| Crystal | Symmetry | Method | Result |
|---|---|---|---|
| Ta₂Rh₄Zn₃ | C2/m, no. 12 | r2SCAN meta-GGA | field gradient Vzz (Ta) 14.1 ×10²¹ V/m²; field gradient's asymmetry (Ta) 0.16; quadrupole coupling size (Ta) 1077 MHz; highest NQR line (Ta) 230 MHz |
| Sc₄MgC₂Sb | P-6m2, no. 187 | r2SCAN meta-GGA | field gradient Vzz (Mg) -1.22 ×10²¹ V/m²; field gradient's asymmetry (Mg) 0.00; quadrupole coupling size (Mg) 5.87 MHz; highest NQR line (Mg) 1.76 MHz; field gradient Vzz (C) 0.52 ×10²¹ V/m²; field gradient's asymmetry (C) 0.00 |
| DyPt₂Si | Pnma, no. 62 | r2SCAN meta-GGA | field gradient Vzz (Si) 1.72 ×10²¹ V/m² |
| SrSn₂Bi | P4/mmm, no. 123 | r2SCAN+rVV10 | field gradient Vzz (Sr) 1.12 ×10²¹ V/m²; field gradient's asymmetry (Sr) 0.00; quadrupole coupling size (Sr) 8.27 MHz; highest NQR line (Sr) 1.38 MHz; field gradient Vzz (Sn) 14.4 ×10²¹ V/m²; field gradient's asymmetry (Sn) 0.43 |
| Sr₃PdGe₃ | C2/m, no. 12 | r2SCAN meta-GGA | field gradient Vzz (Pd) 15.1 ×10²¹ V/m²; field gradient's asymmetry (Pd) 0.29; quadrupole coupling size (Pd) 240 MHz; highest NQR line (Pd) 71.0 MHz |
| β-KrF2 | P42/mnm | r2SCAN+rVV10 | field gradient Vzz (Kr) 158 ×10²¹ V/m²; field gradient's asymmetry (Kr) 0.02; quadrupole coupling size (Kr) 990 MHz; highest NQR line (Kr) 165 MHz; field gradient Vzz (F) 29.8 ×10²¹ V/m²; field gradient's asymmetry (F) 0.00 |
| Na₂SrBr₄ | Imma, no. 74 | r2SCAN+rVV10 | field gradient Vzz (Sr) -2.18 ×10²¹ V/m²; field gradient's asymmetry (Sr) 0.72; quadrupole coupling size (Sr) 16.1 MHz; highest NQR line (Sr) 2.57 MHz |
| VGaAl2 | I-4m2 | r2SCAN meta-GGA | field gradient Vzz (V) -2.82 ×10²¹ V/m²; field gradient's asymmetry (V) 0.00; quadrupole coupling size (V) 3.54 MHz; highest NQR line (V) 0.760 MHz; field gradient Vzz (Ga) -1.20 ×10²¹ V/m²; field gradient's asymmetry (Ga) 0.00 |
| CoMn₃O₈ | R-3m, no. 166 | r2SCAN+U+rVV10 | field gradient Vzz (Co) 12.1 ×10²¹ V/m²; field gradient's asymmetry (Co) 0.00; quadrupole coupling size (Co) 123 MHz; highest NQR line (Co) 26.3 MHz; field gradient Vzz (Mn) 2.29 ×10²¹ V/m²; field gradient's asymmetry (Mn) 0.06 |
| Cd₃Al₂Si₃O₁₂ | Ia-3d, no. 230 | r2SCAN meta-GGA | field gradient Vzz (Cd) -8.03 ×10²¹ V/m²; field gradient's asymmetry (Cd) 0.09; field gradient Vzz (Al) 0.99 ×10²¹ V/m²; field gradient's asymmetry (Al) 0.00; quadrupole coupling size (Al) 3.51 MHz; highest NQR line (Al) 1.05 MHz |
| Mg₄Pd₁₅Sb | P4/mmm, no. 123 | r2SCAN meta-GGA | field gradient Vzz (Sb) 1.38 ×10²¹ V/m²; field gradient's asymmetry (Sb) 0.00; quadrupole coupling size (Sb) 18.1 MHz; highest NQR line (Sb) 5.44 MHz |
| ScFe2 | Fd-3m | r2SCAN meta-GGA | field gradient Vzz (Sc) 0.00 ×10²¹ V/m²; field gradient Vzz (Fe) -5.49 ×10²¹ V/m²; field gradient's asymmetry (Fe) 0.00 |
| Ni₆Ga₈Si | R-3, no. 148 | r2SCAN meta-GGA | field gradient Vzz (Ni) 1.23 ×10²¹ V/m²; field gradient's asymmetry (Ni) 0.67; quadrupole coupling size (Ni) 4.81 MHz; highest NQR line (Ni) 2.58 MHz; field gradient Vzz (Si) 6.23 ×10²¹ V/m²; field gradient's asymmetry (Si) 0.00 |
| CaPd₈Ga₄ | I4/mmm, no. 139 | r2SCAN meta-GGA | field gradient Vzz (Ca) 0.29 ×10²¹ V/m²; field gradient's asymmetry (Ca) 0.00; quadrupole coupling size (Ca) 0.288 MHz; highest NQR line (Ca) 0.062 MHz; field gradient Vzz (Ga) 6.24 ×10²¹ V/m²; field gradient's asymmetry (Ga) 0.12 |
| CdO (cadmium oxide) | P6₃/m, no. 176 | r2SCAN meta-GGA | field gradient Vzz (Cd) 13.0 ×10²¹ V/m²; field gradient's asymmetry (Cd) 0.61; field gradient Vzz (O) -2.50 ×10²¹ V/m²; field gradient's asymmetry (O) 0.83; quadrupole coupling size (O) 1.55 MHz; highest NQR line (O) 0.421 MHz |
| Mg₂CuAu₉ | P4/mmm, no. 123 | r2SCAN meta-GGA | field gradient Vzz (Mg) 0.02 ×10²¹ V/m² |
| Ba₂(CN₂)ICl | Cm, no. 8 | r2SCAN+rVV10 | field gradient Vzz (C) -4.07 ×10²¹ V/m²; field gradient's asymmetry (C) 0.03; field gradient Vzz (I) 3.31 ×10²¹ V/m²; field gradient's asymmetry (I) 0.66; quadrupole coupling size (I) 55.1 MHz; highest NQR line (I) 15.4 MHz |
| TiTaSbO₆ | P-1, no. 2 | r2SCAN meta-GGA | field gradient Vzz (Ti) -1.56 ×10²¹ V/m²; field gradient's asymmetry (Ti) 0.74; quadrupole coupling size (Ti) 9.33 MHz; highest NQR line (Ti) 1.88 MHz; field gradient Vzz (Ta) -10.6 ×10²¹ V/m²; field gradient's asymmetry (Ta) 0.34 |
| YSF (yttrium fluorosulfide) | Pnma, no. 62 | r2SCAN meta-GGA | field gradient Vzz (F) -1.94 ×10²¹ V/m²; field gradient's asymmetry (F) 0.25 |
| NbCo₄Ir | F-43m, no. 216 | r2SCAN meta-GGA | field gradient Vzz (Nb) 0.00 ×10²¹ V/m²; field gradient Vzz (Co) -4.70 ×10²¹ V/m²; field gradient's asymmetry (Co) 0.00; quadrupole coupling size (Co) 47.7 MHz; highest NQR line (Co) 10.2 MHz; field gradient Vzz (Ir) 0.00 ×10²¹ V/m² |
| C₂₀H₂₀AsF₆O₄S₈ | P-1, no. 2 | r2SCAN+rVV10 | field gradient Vzz (As) 0.97 ×10²¹ V/m²; field gradient's asymmetry (As) 0.58; quadrupole coupling size (As) 7.26 MHz; highest NQR line (As) 3.83 MHz |
| MgNi₂Si₂ | I4/mmm, no. 139 | r2SCAN meta-GGA | field gradient Vzz (Mg) -0.09 ×10²¹ V/m²; field gradient's asymmetry (Mg) 0.00; quadrupole coupling size (Mg) 0.445 MHz; highest NQR line (Mg) 0.133 MHz; field gradient Vzz (Ni) -0.08 ×10²¹ V/m²; field gradient's asymmetry (Ni) 0.00 |
| Th₂TiN₄ | Cmce, no. 64 | r2SCAN meta-GGA | field gradient Vzz (Th) -36.4 ×10²¹ V/m²; field gradient's asymmetry (Th) 0.12; quadrupole coupling size (Th) 2741 MHz; highest NQR line (Th) 820 MHz; field gradient Vzz (Ti) 8.46 ×10²¹ V/m²; field gradient's asymmetry (Ti) 0.09 |
| Ag₃GeTe₄ | I-42m, no. 121 | r2SCAN+rVV10 | field gradient Vzz (Ge) -0.01 ×10²¹ V/m²; field gradient Vzz (Te) 43.0 ×10²¹ V/m²; field gradient's asymmetry (Te) 0.06 |
| Ti₅SiB₂ | I4/mcm, no. 140 | r2SCAN meta-GGA | field gradient Vzz (Si) 1.29 ×10²¹ V/m²; field gradient's asymmetry (Si) 0.00; field gradient Vzz (B) 0.34 ×10²¹ V/m²; field gradient's asymmetry (B) 0.44; quadrupole coupling size (B) 0.330 MHz; highest NQR line (B) 0.171 MHz |
| Ba₃TiO₅ | I4/mcm, no. 140 | r2SCAN meta-GGA | field gradient Vzz (Ti) -2.34 ×10²¹ V/m²; field gradient's asymmetry (Ti) 0.00; quadrupole coupling size (Ti) 14.0 MHz; highest NQR line (Ti) 3.00 MHz |
| Sr₂IrN₂ | I4/mmm, no. 139 | r2SCAN meta-GGA | field gradient Vzz (Sr) 2.65 ×10²¹ V/m²; field gradient's asymmetry (Sr) 0.00; quadrupole coupling size (Sr) 19.5 MHz; highest NQR line (Sr) 3.25 MHz; field gradient Vzz (N) -6.03 ×10²¹ V/m²; field gradient's asymmetry (N) 0.00 |
| RbCdRuBr6 | C2 | r2SCAN+rVV10 | field gradient Vzz (Cd) 3.02 ×10²¹ V/m²; field gradient's asymmetry (Cd) 0.83; field gradient Vzz (Ru) 16.5 ×10²¹ V/m²; field gradient's asymmetry (Ru) 0.22; quadrupole coupling size (Ru) 183 MHz; highest NQR line (Ru) 54.5 MHz |
| BaMg₂Cu | Cmcm, no. 63 | r2SCAN meta-GGA | field gradient Vzz (Ba) 4.18 ×10²¹ V/m²; field gradient's asymmetry (Ba) 0.40; quadrupole coupling size (Ba) 23.8 MHz; highest NQR line (Ba) 12.2 MHz; field gradient Vzz (Mg) 1.11 ×10²¹ V/m²; field gradient's asymmetry (Mg) 0.56 |
| Mg₂Pd₄BiSb | R-3m, no. 166 | r2SCAN meta-GGA | field gradient Vzz (Mg) 0.23 ×10²¹ V/m²; field gradient's asymmetry (Mg) 0.00; quadrupole coupling size (Mg) 1.08 MHz; highest NQR line (Mg) 0.325 MHz; field gradient Vzz (Bi) 2.51 ×10²¹ V/m²; field gradient's asymmetry (Bi) 0.00 |
| Ca₁₂Zn₆Ga | Im-3, no. 204 | r2SCAN meta-GGA | field gradient Vzz (Ca) 1.37 ×10²¹ V/m²; field gradient's asymmetry (Ca) 0.13; quadrupole coupling size (Ca) 1.35 MHz; highest NQR line (Ca) 0.288 MHz; field gradient Vzz (Zn) 4.07 ×10²¹ V/m²; field gradient's asymmetry (Zn) 0.87 |
| Ba₆N₃Br₂Cl | P-3m1, no. 164 | r2SCAN+rVV10 | field gradient Vzz (Br) 5.02 ×10²¹ V/m²; field gradient's asymmetry (Br) 0.00; quadrupole coupling size (Br) 37.5 MHz; highest NQR line (Br) 18.7 MHz; field gradient Vzz (Cl) 1.05 ×10²¹ V/m²; field gradient's asymmetry (Cl) 0.00 |